First-principles data

Re2SbO6 [C2/c]
functional: DFT-r2SCAN
CIE 1976 lightness: 54
a* (CIELAB colour): 7
CIELAB yellow-blue coordinate b*: -3
chroma C*: 8

dolomite-type B2O6SnSr, at 300 K
functional: DFT-r2SCAN
intragrain lattice thermal conductivity along a for a grain size of 100 nm: 5.8 W m-1 K-1
phonon thermal conductivity in the b direction inside one 100 nm grain: 5.8 W m-1 K-1
phonon thermal conductivity in the c direction inside one 100 nm grain: 3.3 W m-1 K-1

C16H8Br2N2 [Cc]
functional: r²SCAN+rVV10 shifted to the HSE06 gap
photon energy hν at the 1 per micron onset of direct absorption: 2.92 eV
calculated absorption onset relative to the band gap: 0.01 eV
photon energy hν at the 10 per micron onset of direct absorption: 2.92 eV
coefficient of direct absorption for 589 nm light: 0.00 per μm
limiting efficiency of a 0.5-micrometre-thick solar cell based on the direct absorption spectrum: 4.9 %

AgHfInS4 [Imma], n-type carriers
functional: r²SCAN with spin–orbit coupling
remark: The undoped crystal's own electrons and holes change the coefficient by 10 μV/K or more up to 10¹⁸ per cm³ at 900 K, and the second set's often at heavier doping and lower temperature too. Those values hang on the gap, and on giving electrons and holes the same relaxation time. r2SCAN usually makes a gap too narrow. HSE06 gives these bands a gap of 1.55 eV
peak relaxation-time-normalized power factor at room temperature with S at least 100 μV K⁻¹ in absolute value: 2.4 ×10¹⁰ W/(m K² s)
peak relaxation-time-normalized power factor at 600 K with S at least 100 μV K⁻¹ in absolute value: 6.8 ×10¹⁰ W/(m K² s)

Ca6GeO8 [Fm-3m]
functional: DFT-r2SCAN
dν/dP of the highest-wavenumber mode: 3.1 cm-1/GPa
γi of the highest-frequency mode: 0.68
smallest Gruneisen parameter of phonon modes at 50 cm-1 and above: 0.68
B0: 116 GPa

SbTeTh [P4/nmm]
functional: r²SCAN+rVV10
incompressibility: 76 GPa

Cu2Zn0.25Co0.75GeS4 [I-42m], random alloy
functional: DFT-r2SCAN
alloy mixing energy E_mix: 0.1 meV/atom
enthalpic interaction parameter: 0.002 eV per shared site
spin magnetisation per atom: 0.00 μ_B/atom
density ρ: 4.43 g/cm^3
departure of the cell volume from Vegard's law (positive if larger): -0.2 %

FeNbO6Sr2 [Fm-3m]
functional: r²SCAN+U
net magnetization: 0.00 μ_B/atom

BaO8TeV2 [P2_1/c], Mo(V) center, site 4e at 0.49 0.16 0.41
functional: r²SCAN with HSE06 band edges
number of unpaired electrons in the +1 charge state: 0.00
number of unpaired electrons in the 0 charge state: 1
number of unpaired electrons in the -1 charge state: 0.00

Co2FeGa [P4/mmm]
functional: DFT-r2SCAN
site-projected magnetic moment of Co: 1.32 μ_B
site-projected magnetic moment of Fe: 2.98 μ_B
site-projected magnetic moment of Ga: -0.08 μ_B

BaBi2O4 [C2/m], H(i) center
functional: DD-RSH-CAM
trap level Et − Ev (+/−): 4.08 eV
trap depth Ec − Et (+/−): 0.46 eV

SiSe [Cmcm]
functional: vdW-DF-cx
density ρ: 3.61 g/cm^3
ΔE vs. competing phases: 50 meV/atom